magnesium silver gallium selenide MgAgGaSe<sub>3</sub> in Cm
functional: DFT-PBEsol
cell volume: 299.7 Å³
number of atoms in the cell: 12
volume per atom: 24.98 Å³

β-LiAl in Fd-3m
functional: HSE06+D3
volume of the unit cell: 236.8 Å³
number of atoms in the cell: 16
volume per atom: 14.80 Å³

elpasolite Cs<sub>2</sub>NaYbF<sub>6</sub>
functional: r2SCAN+rVV10
unit cell volume: 697.3 Å³
number of atoms in the cell: 40

rhombohedral perovskite BiAlO<sub>3</sub>
functional: DFT-PBE
cell volume V (hexagonal axes): 345.9 Å³
number of atoms in the cell: 30

Bi<sub>2</sub>HfO<sub>4</sub>S in P4/mmm
functional: r2SCAN+rVV10
unit-cell volume (Z = 1): 117.7 Å³

lithium titanium sulfide Li<sub>2</sub>Ti<sub>3</sub>S<sub>6</sub> in R-3
functional: r2SCAN+rVV10
unit-cell volume (hexagonal axes, Z = 3): 559.4 Å³

strontium indium sulfide (SrIn<sub>2</sub>S<sub>4</sub>) in I422
functional: r2SCAN+D3(BJ)-ATM
cell volume: 360.6 Å³
number of formula units Z: 2

Cd<sub>2</sub>SSe in P4/mmm
functional: DFT-PBEsol
conventional cell volume: 85.26 Å³
number of formula units Z: 1

copper zinc germanide Cu<sub>7</sub>Zn<sub>4</sub>Ge in Cmmm
functional: r2SCAN+rVV10
volume of the unit cell (Z = 2): 295.0 Å³

Sr<sub>2</sub>MnTeO<sub>6</sub> in I4/m
functional: DFT-PBEsol
unit cell volume (20 atoms): 256.6 Å³

intermetallic EuPtAl<sub>2</sub> in R-3m
functional: MACE-MPA-0 (machine-learned potential)
cell volume (hexagonal axes, 12 atoms): 264.2 Å³
volume per atom: 22.01 Å³

indium bismuth sulfide InBiS in C2/m
functional: HSE06+D3(BJ)
unit cell volume (Z = 4): 328.1 Å³

NaSbTe<sub>2</sub> in R-3m
functional: r2SCAN+rVV10
volume of the unit cell (hexagonal axes, Z = 3): 373.6 Å³

promethium niobium oxide Pm<sub>2</sub>Nb<sub>3</sub>O<sub>10</sub> in I4/mmm
functional: DFT-r2SCAN
unit-cell volume: 371.4 Å³
number of atoms in the cell: 30

CaZn<sub>15</sub>Ge<sub>16</sub>O<sub>48</sub> in R3
functional: r2SCANh
unit cell volume (hexagonal axes, 240 atoms): 2371 Å³

intermetallic TaMoIr<sub>10</sub> in C2/m
functional: r2SCAN-L
unit cell volume (Z = 2): 355.8 Å³

Al<sub>6</sub>GaP<sub>4</sub>As<sub>3</sub> in R3m
functional: DFT-HSE06
unit-cell volume (hexagonal axes, Z = 3): 901.0 Å³

magnesium boride Mg<sub>5</sub>B<sub>4</sub> in Immm
functional: DFT-r2SCAN
unit cell volume (18 atoms): 241.4 Å³

In<sub>2</sub>SeCl<sub>4</sub> in I4/mmm
functional: MACE-MPA-0 (machine-learned potential)
cell volume: 451.2 Å³
number of atoms in the cell: 14
volume per atom: 32.23 Å³

gold gallium telluride AuGaTe<sub>2</sub> in I-42d
functional: r2SCAN+SOC
cell volume: 479.4 Å³
number of formula units Z: 4
volume per atom: 29.96 Å³

europium sulfide EuS<sub>2</sub> in I4/mcm
functional: r2SCAN+rVV10
cell volume V (Z = 4): 264.1 Å³

intermetallic ScTiMn<sub>4</sub> in F-43m
functional: r2SCAN+rVV10
remark: doubtful
conventional cell volume: 322.1 Å³
number of atoms in the cell: 24

Ga<sub>2</sub>TeSe in P-6m2
functional: MACE-MPA-0+D3(BJ) (machine-learned potential)
unit cell volume (16 atoms): 433.0 Å³
volume per atom: 27.06 Å³

Sr4Bi3SbO12 in P-1
functional: DFT-r2SCAN
volume of the conventional unit cell (20 atoms): 302.0 Å³